DFT results

| Crystal | Symmetry | Theory | Theoretical gap of one spin [eV] |
|---|---|---|---|
| Cs3Ag2MnCl8 | P-3m1 | DFT-HSE06 | 5.00 |
| Eu₃SbO₆ | R-3, no. 148 | DFT-HSE06 | 4.97 |